Computed values

With r2SCAN+rVV10 and r2SCAN, we obtain for triclinic ZnIn2TeSe3 [#1] a phonon frequency ω of the mode with the highest Raman intensity of 126 cm^-1, an integrated intensity of the strongest Raman line as a percentage of the total of 48, a Raman scattering efficiency S of the strongest mode of 6700 ×10⁻⁹ per cm per sr, a Raman scattering efficiency dS/dΩ summed over all modes of 14000 ×10⁻⁹ per cm per sr and an average high-frequency dielectric constant ε_∞ of 7.39.